First-principles data

PBEsol+DMFT predicts that the (0001) surface of Cr3C2 (R-3c) (4.5 Å film) has a Sommerfeld constant of 41.150 mJ/(mol K²).
PBEsol+DMFT predicts that hexagonal NbS2 (P6_3/mmc, No. 194) (starting from the P63/mmc structure) has a Sommerfeld constant of 5.229 mJ/(mol K²). As measured, NbS2 (2H, P63/mmc) has a Sommerfeld coefficient of 18 mJ/(mol K²) (approximate value).
PBEsol+DMFT predicts that Zr3Co2Ga3 (P-62m) (+4.5% shear strain between [1-100] and [0001]) has a Sommerfeld constant of 12.784 mJ/(mol K²).
PBEsol+DMFT predicts that orthorhombic AgAl2Co4Ni (Cmmm, No. 65) has a Sommerfeld constant of 87.04 mJ/(mol K²).
PBEsol+DMFT gives CrB-type BNb (Cmcm, No. 63) (under uniaxial strain of -2% in the [100] direction) a Sommerfeld constant of 1.288 mJ/(mol K²). In experiments on unstrained BNb (Cmcm), the Sommerfeld coefficient is 1.55 mJ/(mol K²).
PBEsol+DMFT predicts that BaIrRhB2 (I-4m2) has a Sommerfeld constant of 3.035 mJ/(mol K²).
PBEsol+DMFT predicts that RhPt2Zn (I-4m2) has a Sommerfeld constant of 15.668 mJ/(mol K²).
PBEsol+DMFT gives paramontroseite O2V (Pnma, No. 62) (+1.2% equibiaxial strain in (010)) a Sommerfeld constant of 28.494 mJ/(mol K²).
PBEsol+DMFT gives trigonal Ru4Ta2W3 (P-3m1, No. 164) a Sommerfeld constant of 27.333 mJ/(mol K²).
PBEsol+DMFT predicts that V4SiTe8 (F-43m) has a Sommerfeld constant of 108.78 mJ/(mol K²).
PBEsol+DMFT gives cubic AlPtRuZn (F-43m, No. 216) a Sommerfeld constant of 2.964 mJ/(mol K²).
PBEsol+DMFT predicts that ScTiPtGa (P4mm) has a Sommerfeld constant of 9.472 mJ/(mol K²).
PBEsol+DMFT predicts that monoclinic Co2CuO4Pt (P2/m, No. 10) has a Sommerfeld constant of 11.248 mJ/(mol K²).
PBEsol+DMFT predicts that orthorhombic Fe2HfSn3 (Cmmm, No. 65) has a Sommerfeld constant of 16.458 mJ/(mol K²).
PBEsol+DMFT gives cubic RuTiV2 (F-43m, No. 216) (P = 9 GPa) a Sommerfeld constant of 14.040 mJ/(mol K²).
PBEsol+DMFT predicts that Co2GaGe (Fm-3m) has a Sommerfeld constant of 26.280 mJ/(mol K²).